Simulation summary

CsF (110) deposited on InGaZnO4 (11-20) | r2SCAN+rVV10 with HSE06 band edges | VBO (film relative to the substrate) -1.16 eV | CBO (film relative to the substrate) 3.20 eV
monoclinic As2PSn2Sr2 [C2/m, No. 12] | r2SCAN+rVV10 | stiffness coefficient c44 15.3 GPa | stiffness coefficient c55 23.3 GPa | stiffness coefficient c66 28.8 GPa | stiffness coefficient c15 3.8 GPa | stiffness coefficient c25 5.0 GPa | stiffness coefficient c35 -3.4 GPa